Simulation summary

When MgHgSn2F6 (C2/c) is calculated with r²SCAN, the cell volume V (40 atoms) is 787.2 Å³.
When trigonal C2 Cd1 Mg1 O6 (No. 163) is calculated with r²SCAN, the cell volume V is 207.8 Å³, the number of formula units Z is 2 and the volume per atom is 10.39 Å³.
When triclinic Cr1 F6 Mn2 (No. 2) is calculated with r2SCAN+rVV10, the cell volume V (18 atoms) is 229.5 Å³.
We ran r²SCAN on trigonal Mo2 Ta3 W4 (No. 164) and found that its cell volume V is 147.6 Å³ and its number of formula units Z is 1.
We ran PBEsol on tetragonal lanthanum oxytelluride (No. 139) and found that its cell volume V (Z = 2) is 216.0 Å³.
When hexagonal vanadium arsenide (No. 194) is calculated with r²SCAN, the cell volume V (4 atoms) is 65.44 Å³ and the volume per atom is 16.36 Å³.
When trigonal Co3 Mo1 Si5 (No. 156) is calculated with r²SCAN, the cell volume V (Z = 1) is 117.5 Å³.
We ran r²SCAN on LiAgIn2Se4 (I-4) and found that its cell volume V (Z = 2) is 435.3 Å³ and its volume per atom is 27.21 Å³.